r²SCAN run on Ce2AgO2S2 in P-3m1 finished: O 2p orbital occupancy per atom = 4.7, DOS-weighted average of E − E_F over occupied O 2p states = -4.20 eV, S 3p orbital occupancy per atom = 4.7, DOS-weighted average of E − E_F over occupied S 3p states = -2.61 eV
r2SCAN+rVV10 shifted to the HSE06 gap run on orthorhombic NH4VO2(HPO4) in Pca21 finished: threshold energy for direct absorption of 1 per micrometer = 3.97 eV, computed absorption edge offset above E_g = 0.02 eV, threshold energy for direct absorption of 10 per micrometer = 4.30 eV, α_direct at λ = 589 nm = 0.00 per μm, η_max of an ideal 0.5 μm thick solar cell (direct transitions only) = 0.0 %
r²SCAN run on TaCu5Au4 in P4/mmm finished: reflectance at 450 nm = 53 %, reflectance at 550 nm = 61 %, reflectance at 633 nm = 60 %, reflectance at 650 nm = 61 %
rMS-RPBEl run on cubic Sc6SnSiO2 in Fm-3m finished: computed E_g = 0.0 eV
r²SCAN run on tetragonal barium nickel sulfide BaNiS2(111) in P4/nmm, outermost layer Ni, subsurface Ba finished: mean in-plane tensile surface stress = 0.8 N/m
r²SCAN run on tetragonal strontium palladium bismuth arsenide Sr2Pd4Bi3As in P-4m2 finished: Fermi-level density of states g(E_F) in the presence of SOC = 0.46 per eV per atom
r2SCAN+rVV10 shifted to the HSE06 gap run on monoclinic K2TcI4Br2 in C2/m finished: n(0) = 2.28, optical dielectric constant = 5.19, RI at 589 nm = 2.81, long-wavelength refractive-index anisotropy = 0.170, 589 nm birefringence = 0.568, threshold energy for direct absorption of 1 per micrometer = 2.17 eV
r2SCAN+rVV10 run on Pt(001) on top of CaO(001) (rock salt structure) (remark: this method failed a lab check: a work of adhesion's change between two substrates) finished: reversible work per unit area to separate the interface into two free surfaces = 1.24 J/m2, work of adhesion (capped at twice the metal surface energy) = 1.24 J/m2, contact angle (CA) = 120 °